Within r2SCAN meta-GGA, HfNSnZr (P-6m2) is found to have an interband ε2 (3 eV) of 13 and an interband ε2 (5 eV) of 8.7.
Cu2HgPbSe4 (I-42m) was studied in PET-OMat-S (machine-learned potential), where its lowest optical phonon at the zone centre (negative if imaginary) equals 40.38 cm⁻¹.
Within r2SCAN+rVV10, Fm-3m Rb2Se(111) on P4mm PbTiO3(100) is found to have a work of separation of 0.52 J/m², a shortest distance across of 2.47 Å and an interface dipole of -1.24 eV.
YRhH3 (Cmcm) was studied in r2SCAN meta-GGA, where its unscreened plasma energy of free electrons equals 4.01 eV, its least unscreened plasma energy over polarisations equals 0.62 eV, its lowest plasmon equals 10.79 eV, its sunlight absorbed by an opaque piece equals 49 %, its daylight through a 10 nm film equals 36 % and its width of hyperbolic range equals 1.76 eV.